crystal  symmetry  case  functional  remark  result
BaYAuSi3 (barium yttrium gold silicide)  Fmmm, orthorhombic  -  DFT-r2SCAN  -  mean Bader charge (Ba) 1.22 e; mean Bader charge (Y) 1.69 e; mean Bader charge (Au) -1.28 e; mean Bader charge (Si) -0.54 e
intermetallic MnFe6  C2/m, monoclinic  -  PBEsol+DMFT  not the ground state  calculated band gap 0.00 eV
intermetallic Ca2ZnSn2  C2/m, monoclinic  -  DFT-r2SCAN  -  unscreened plasma energy of free electrons 1.80 eV; least unscreened plasma energy over polarisations 1.45 eV; lowest plasmon 12.64 eV; sunlight absorbed by an opaque piece 49 %; daylight through a 10 nm film 18 %; width of hyperbolic range 0.00 eV
NaInBr2 (sodium indium bromide)  I4_1/amd, tetragonal  -  DFT-r2SCAN  -  calculated Kane energy of the transition across the least direct gap 1.84 eV
C10H7ClN4O7  P-1, triclinic  -  r²SCAN+rVV10  -  electron density of states mass 13 m_e; effective density of conduction states at 300 K 1.1e+21 per cm³; distance to the next conduction band 0.08 eV; hole mass 18 m_e; hole density of states mass 9.4 m_e; effective density of valence states at 300 K 7.2e+20 per cm³
orthorhombic BaNi2P4  -  holes  r²SCAN+SOC  The undoped crystal's own electrons and holes change the coefficient by 10 μV/K or more up to 10²¹ per cm³ at 300 K, up to 10²¹ at 600 K and up to 10²¹ at 900 K, and the second set's often at heavier doping and lower temperature too. Those values hang on the overlap, and on giving electrons and holes the same relaxation time. r2SCAN can close a real gap. HSE06 gives these bands no gap  highest power factor over relaxation time (300 K) 1.1 ×10¹⁰ W/(m K² s); highest power factor over relaxation time (600 K) 4.5 ×10¹⁰ W/(m K² s); highest power factor over relaxation time (900 K) 8.1 ×10¹⁰ W/(m K² s)
RbNdSe2 (rubidium neodymium selenide)  R-3m, rhombohedral  electrons in the conduction band  r²SCAN+SOC  -  Seebeck coefficient at 300 K (doping 1e+18 per cm³) -532 μV/K; Seebeck coefficient at 300 K (doping 1e+19 per cm³) -335 μV/K; Seebeck coefficient at 300 K (doping 1e+20 per cm³) -154 μV/K; Seebeck coefficient at 300 K (doping 1e+21 per cm³) -43 μV/K
Cs3TlCe2Te6  C2/m  -  r²SCAN+rVV10  -  nearest neighbours (Ce–Te) 3.10 Å; nearest neighbours (Tl–Te) 3.36 Å; nearest neighbours (Cs–Te) 3.68 Å